Computed values

compound & symmetry & case & theory & remark & result \\
\hline
Sr4MnTiO8 & Cmmm & - & r2SCAN+U & - & compression modulus 139 GPa \\
Ag3P11 & Cm & n-type conduction & r2SCAN with spin–orbit coupling & The undoped crystal's own electrons and holes change the coefficient by 10 μV/K or more up to 10¹⁸ per cm³ at 900 K, and the second set's often at heavier doping and lower temperature too. Those values hang on the gap, and on giving electrons and holes the same relaxation time. r2SCAN usually makes a gap too narrow. HSE06 gives these bands a gap of 1.44 eV & thermoelectric power (TEP) at 900 K with doping of 1e+18 per cubic centimetre -546 μV K⁻¹; thermoelectric power (TEP) at 900 K with doping of 1e+19 per cubic centimetre -504 μV K⁻¹; thermoelectric power (TEP) at 900 K with doping of 1e+20 per cubic centimetre -309 μV K⁻¹; thermoelectric power (TEP) at 900 K with doping of 1e+21 per cubic centimetre -126 μV K⁻¹ \\
V2In & I4/mmm & - & r2SCAN with spin–orbit coupling & - & magnetic anisotropy energy density 0.39 MJ/m³; magnetic anisotropy energy (MAE) 0.059 meV per magnetic atom \\
post-perovskite MgGeO3 & Cmcm & Cr on Mg's site & r2SCAN with HSE06 band edges & further charges may be stable & photoluminescence linewidth at 300 K for recombination of a conduction-band electron with the defect in charge state +2 0.81 eV \\